{"formula": "rhombohedral YCo3Si7", "sg": "No. 167", "xc": "DFT (r2SCAN)", "absorption of a small sphere in water (400 to 700 nm) [μm²/μm³]": 7.7, "absorption of a small sphere in water (700 to 1350 nm) [μm²/μm³]": 2.8}
{"formula": "monoclinic Pt3CuB", "sg": "No. 12", "xc": "DFT (r2SCAN)", "absorption of a small sphere in water (400 to 700 nm) [μm²/μm³]": 21, "absorption of a small sphere in water (700 to 1350 nm) [μm²/μm³]": 4.3}
{"formula": "hexagonal Ba2NiCuP2", "sg": "No. 187", "xc": "DFT (r2SCAN)", "absorption of a small sphere in water (400 to 700 nm) [μm²/μm³]": 19, "absorption of a small sphere in water (700 to 1350 nm) [μm²/μm³]": 11}
{"formula": "tetragonal CaPdGa3", "sg": "No. 107", "xc": "DFT (r2SCAN)", "absorption of a small sphere in water (400 to 700 nm) [μm²/μm³]": 22, "absorption of a small sphere in water (700 to 1350 nm) [μm²/μm³]": 4.0}
{"formula": "rhombohedral LaRhAs2", "sg": "No. 166", "xc": "DFT (r2SCAN)", "absorption of a small sphere in water (400 to 700 nm) [μm²/μm³]": 14, "absorption of a small sphere in water (700 to 1350 nm) [μm²/μm³]": 4.1}
{"formula": "CoN2Se2", "sg": "C2/m", "xc": "r2SCAN+rVV10", "absorption of a small sphere in water (400 to 700 nm) [μm²/μm³]": 16, "absorption of a small sphere in water (700 to 1350 nm) [μm²/μm³]": 3.7}
{"formula": "Ca2GaSn", "sg": "Amm2", "xc": "DFT (r2SCAN)", "absorption of a small sphere in water (400 to 700 nm) [μm²/μm³]": 15, "absorption of a small sphere in water (700 to 1350 nm) [μm²/μm³]": 5.0}
{"formula": "CoRhP", "sg": "P4/nmm", "xc": "DFT (r2SCAN)", "absorption of a small sphere in water (400 to 700 nm) [μm²/μm³]": 10, "absorption of a small sphere in water (700 to 1350 nm) [μm²/μm³]": 5.3}
{"formula": "orthorhombic Ru2AlP", "sg": "No. 63", "xc": "DFT (r2SCAN)", "absorption of a small sphere in water (400 to 700 nm) [μm²/μm³]": 14, "absorption of a small sphere in water (700 to 1350 nm) [μm²/μm³]": 5.5}
{"formula": "Nb2VW3Mo6", "sg": "Immm", "xc": "DFT (r2SCAN)", "absorption of a small sphere in water (400 to 700 nm) [μm²/μm³]": 10, "absorption of a small sphere in water (700 to 1350 nm) [μm²/μm³]": 3.8}
{"formula": "orthorhombic Sc2Ag2Al", "sg": "No. 65", "xc": "DFT (r2SCAN)", "absorption of a small sphere in water (400 to 700 nm) [μm²/μm³]": 24, "absorption of a small sphere in water (700 to 1350 nm) [μm²/μm³]": 5.4}
{"formula": "tetragonal Tb2Ti3Si4", "sg": "No. 92", "xc": "DFT (r2SCAN)", "absorption of a small sphere in water (400 to 700 nm) [μm²/μm³]": 15, "absorption of a small sphere in water (700 to 1350 nm) [μm²/μm³]": 6.2}
{"formula": "cubic BaAg4F12", "sg": "No. 229", "xc": "DFT (r2SCAN)", "absorption of a small sphere in water (400 to 700 nm) [μm²/μm³]": 77, "absorption of a small sphere in water (700 to 1350 nm) [μm²/μm³]": 14}
{"formula": "orthorhombic uranium", "xc": "DFT (r2SCAN)", "absorption of a small sphere in water (400 to 700 nm) [μm²/μm³]": 7.0, "absorption of a small sphere in water (700 to 1350 nm) [μm²/μm³]": 2.2}
{"formula": "InV2Cl6", "sg": "P-31m", "xc": "r2SCAN+U+rVV10", "absorption of a small sphere in water (400 to 700 nm) [μm²/μm³]": 0.29, "absorption of a small sphere in water (700 to 1350 nm) [μm²/μm³]": 8.8}
{"formula": "monoclinic FeNi", "sg": "No. 12", "xc": "DFT (r2SCAN)", "absorption of a small sphere in water (400 to 700 nm) [μm²/μm³]": 14, "absorption of a small sphere in water (700 to 1350 nm) [μm²/μm³]": 4.5}
{"formula": "orthorhombic LaMgPtZn2", "sg": "No. 44", "xc": "DFT (r2SCAN)", "absorption of a small sphere in water (400 to 700 nm) [μm²/μm³]": 23, "absorption of a small sphere in water (700 to 1350 nm) [μm²/μm³]": 4.2}
{"formula": "hexagonal Hf5Ge3P", "sg": "No. 193", "xc": "DFT (r2SCAN)", "absorption of a small sphere in water (400 to 700 nm) [μm²/μm³]": 12, "absorption of a small sphere in water (700 to 1350 nm) [μm²/μm³]": 4.8}
{"formula": "Rb2TlAg2Br7", "sg": "I4/mmm", "xc": "r2SCAN+rVV10", "absorption of a small sphere in water (400 to 700 nm) [μm²/μm³]": 8.9, "absorption of a small sphere in water (700 to 1350 nm) [μm²/μm³]": 29}
{"formula": "hexagonal dinickel silicide (Ni2Si)", "sg": "No. 189", "xc": "DFT (r2SCAN)", "absorption of a small sphere in water (400 to 700 nm) [μm²/μm³]": 19, "absorption of a small sphere in water (700 to 1350 nm) [μm²/μm³]": 5.3}
{"formula": "hexagonal Zr5Sn3C", "sg": "No. 193", "xc": "DFT (r2SCAN)", "absorption of a small sphere in water (400 to 700 nm) [μm²/μm³]": 12, "absorption of a small sphere in water (700 to 1350 nm) [μm²/μm³]": 4.9}
{"formula": "cubic Hf6AuGa", "sg": "No. 200", "xc": "DFT (r2SCAN)", "absorption of a small sphere in water (400 to 700 nm) [μm²/μm³]": 16, "absorption of a small sphere in water (700 to 1350 nm) [μm²/μm³]": 3.5}
{"formula": "NiIr2", "sg": "Immm", "xc": "DFT (r2SCAN)", "absorption of a small sphere in water (400 to 700 nm) [μm²/μm³]": 7.7, "absorption of a small sphere in water (700 to 1350 nm) [μm²/μm³]": 2.0}
{"formula": "SrAu4Zn6", "sg": "P-6m2", "xc": "DFT (r2SCAN)", "absorption of a small sphere in water (400 to 700 nm) [μm²/μm³]": 16, "absorption of a small sphere in water (700 to 1350 nm) [μm²/μm³]": 2.3}